{"formula": "GeIr2O6", "sg": "P-42_1m, no. 113", "xc": "r²SCAN", "largest site-resolved magnetic moment [μB]": 0.36, "μ0M [T]": 0.00, "min(E_non-FM) − EFM [meV per magnetic atom]": -28.2}